Compound  Space group  Functional  Spin-orbit splitting energy Δ0 of the valence band [eV]  Energy separation of the spin-split valence bands [meV]  α (VB spin splitting) [eV Å]  Spin-orbit-induced spin splitting in the conduction band [meV]  Spin-splitting strength α in the conduction band [eV Å]
ordered Na0.25Li0.75MgF3  Im-3, No. 204  r2SCAN + spin-orbit coupling  0.014  0.00  0.00  0.00  0.00
Cs2SiBr6  Fm-3m, No. 225  r2SCAN + spin-orbit coupling  0.31  0.00  0.00  0.00  0.00